At the DFT-HSE06 level, a V_Mo center in trigonal Mo2Se3S (P3m1) (Wyckoff site 1b, x = 1/3, y = 2/3, z = 0.49) shows a donor ionization energy (+/0) of 1.13 eV, an acceptor ionization energy (0/−) of 0.56 eV, a (0/−) level's depth below the conduction band minimum of 0.66 eV, a (−/2−) level relative to the valence band maximum of 1.11 eV and a (−/2−) level's depth below the conduction band minimum of 0.11 eV.

According to DFT-HSE06, a Co_Si center in Si0.4N0.4O0.2 glass (averaged over sites) (remark: this method failed its lab check in oxides; a learned potential made the glass; often metastable) has a donor ionization energy (+/0) of 4.45 eV.

According to r2SCAN+rVV10 with HSE06 band edges, Mn on La's site in La4N2Se3 (C2/c) (site 8f at 0.16 0.42 0.57) (remark: further charges may be stable) has a (3+/2+) level's depth below the conduction band minimum of 2.03 eV, a (2+/+) level relative to the valence band maximum of 0.41 eV, a (2+/+) level's depth below the conduction band minimum of 1.97 eV, a (+/0) level relative to the valence band maximum of 0.89 eV and a donor ionization energy (+/0) of 1.50 eV.

According to r2SCAN with HSE06 band edges, an Al_Mg center in tetragonal Ag2MgGeO4 (I-4) (remark: further charges may be stable) has a donor ionization energy (+/0) of 0.05 eV.

According to r2SCAN+rVV10 with HSE06 band edges, a Se_P center in rhombohedral CdIn4P4Se (R3m) (Wyckoff site 3a, x = 0, y = 0, z = 0.05) (remark: further charges may be stable) has a donor ionization energy (+/0) of 0.01 eV.

According to DD-RSH-CAM, an As_N center in h-BN (remark: further charges may be stable) has a (2+/+) level's depth below the conduction band minimum of 5.87 eV, a (+/0) level relative to the valence band maximum of 1.21 eV, a donor ionization energy (+/0) of 5.52 eV, an acceptor ionization energy (0/−) of 5.80 eV and a (0/−) level's depth below the conduction band minimum of 0.93 eV.

At the r2SCAN with HSE06 band edges level, a F_O center in orthorhombic Zn3BeO4 (Pmn21) (Wyckoff site 2a, x = 0, y = 0.12, z = 0.61) shows a donor ionization energy (+/0) of 0.06 eV.